DFT results

Q: What does DFT-r2SCAN give for Sn5Rh3Tb2 (space group Cmc21, #36) (remark: 4f moments left out)?
A: The total magnetic moment per formula unit is 0.00 μB.

Task: estimate the DFT-PBEsol result for FeCu2GeSe4 (space group I-42m, #121).
Answer: total magnetic moment per formula unit 0.00 μB

Task: estimate the r2SCAN+U result for lithium cobalt phosphate (space group Imma, #74).
Answer: total magnetic moment per formula unit 0.00 μB

Task: estimate the DFT-r2SCAN result for yttrium cobaltite (space group Cc, #9) (remark: the magnetic order is undecided).
Answer: total magnetic moment per formula unit 0.00 μB